Task: estimate the optPBE-vdW result for the neutral V_Zn defect (site 1 of 2) in Pd1 Zn3 (I4/mmm) (36-atom cell).
Answer: average DOS within approximately ±0.4 eV of the Fermi level 0.263 states/eV per atom

Q: What does r2SCAN+SOC give for electrons in the conduction band of rhombohedral barium titanium oxide?
A: The Seebeck coefficient S at T = 600 K and doping concentration 1e+18 cm⁻³ is -770 μV/K, the Seebeck coefficient S at T = 600 K and doping concentration 1e+19 cm⁻³ is -572 μV/K, the Seebeck coefficient S at T = 600 K and doping concentration 1e+20 cm⁻³ is -376 μV/K and the Seebeck coefficient S at T = 600 K and doping concentration 1e+21 cm⁻³ is -192 μV/K.